Computed values

Q: What does r2SCAN+rVV10 give for SnNiSb (F4̄3m)?
A: The unit cell volume (12 atoms) is 247.6 Å³.